Computed values

compound & space group & system & method & remark & electronic heat capacity coefficient γ [mJ/(mol K²)] & expt. \\
\hline
TiW₂NbO₈ (010) & Imm2 & 6.9 Å thick film & PBEsol+DMFT & - & 17.65 & - \\
V₂MoSe₄Te₂ & P3m1 & using the Ta₂MoSe₄Te₂ cell parameters & PBEsol+DMFT & - & 42.345 & - \\
Hf2VSnSe8 & P2/m & sheet, 2 layers & PBEsol+DMFT & not the ground state & 23.15 & - \\
ZrTi₃N₄ & I4/mmm & - & PBEsol+DMFT & - & 10.016 & - \\
V₁₂PbAs₃ & Fm3̄ & using the V₁₂GeAs₃ cell parameters & PBEsol+DMFT & - & 30.85 & - \\
anti-CdI2-type Ti₂O & P3̄m1 & under uniaxial strain of +1% in the [11̄00] direction & PBEsol+DMFT & - & 3.006 & - \\
CoAsTe & Pmn2₁ & using the IrAsTe cell parameters & PBEsol+DMFT & - & 2.064 & - \\
Fe₅Ir₄ & I4/mmm & sheared by +3.6% between the [110] and [001] axes & PBEsol+DMFT & not the ground state & 63.666 & - \\
ScNi₂Sb (101̄0) & P6₃/mmc & 7.2 Å thick film & PBEsol+DMFT & - & 7.884 & - \\
NbAlN2 & I41/amd & - & PBEsol+DMFT & - & 2.420 & - \\
NbFeP & Pnma & (010) surface, 3.6 Å film & PBEsol+DMFT & - & 15.174 & - \\
Ta3V2W & Cmmm & - & PBEsol+DMFT & - & 22.728 & - \\
RuSe₄ & C2/m & - & PBEsol+DMFT & - & 2.880 & - \\
TaMo₂Te₆ & P6̄m2 & - & PBEsol+DMFT & - & 8.685 & - \\
WMoSi₂C₄ & P3m1 & under uniaxial strain of -1% in the [0001] direction & PBEsol+DMFT & - & 10.040 & - \\
beta-MnB & - & +0.75% biaxial strain parallel to (010) & PBEsol+DMFT & - & 19.238 & unstrained MnB (Pnma): Sommerfeld coefficient 5.48 mJ/(mol K²) \\